Q: What does DFT-PBEsol give for hexagonal NiAg2Sn2 (P-6m2)?
A: The unit-cell volume is 93.06 Å³ and the number of formula units Z is 1.

Task: estimate the DFT (r2SCAN) result for Sn5SiC4 (Cm).
Answer: conventional cell volume (20 atoms) 346.7 Å³

Task: estimate the r2SCAN0 result for trigonal Sr3Ga3TaSi2O14 (P321).
Answer: unit-cell volume 299.2 Å³ and number of atoms in the cell 23

Task: estimate the DFT (r2SCAN) result for tetragonal Zr4NbGe3 (I4/mcm).
Answer: unit cell volume 606.4 Å³, number of atoms in the cell 32 and volume per atom 18.95 Å³

Task: estimate the DFT (r2SCAN) result for monoclinic In2NbO5 (Pc).
Answer: volume of the unit cell (64 atoms) 905.0 Å³ and volume per atom 14.14 Å³

Q: What does AM05 give for cubic AlN (Fm-3m)?
A: The volume of the conventional unit cell (8 atoms) is 66.37 Å³.

Q: What does MACE-MPA-0 (machine-learned potential) give for trigonal In3PbAl8 (P-3m1) (remark: doubtful: it relaxed to a cell whose proportions differ from the given one's by over 8%)?
A: The unit cell volume (Z = 1) is 250.9 Å³.

Q: What does DFT-PBEsol give for Ti12Ga5C6Te (P-6m2)?
A: The unit-cell volume (24 atoms) is 325.9 Å³.

Q: What does MACE-MPA-0 (machine-learned potential) give for SrAgZn2In (Imm2)?
A: The volume of the unit cell (10 atoms) is 235.1 Å³.

Task: estimate the r2SCAN+rVV10 result for orthorhombic LiBe2(BO3)F2 (Ccc2).
Answer: volume of the unit cell 456.1 Å³, number of atoms in the cell 36 and volume per atom 12.67 Å³

Task: estimate the PET-MAD-S 1.6 (machine-learned potential) result for rhombohedral Al2O3 (R-3m).
Answer: unit cell volume (hexagonal axes) 359.4 Å³, number of atoms in the cell 15 and volume per atom 23.96 Å³

Q: What does DFT (r2SCAN) give for monoclinic Hg3CdSb4 (Pc)?
A: The volume of the conventional unit cell (16 atoms) is 477.3 Å³.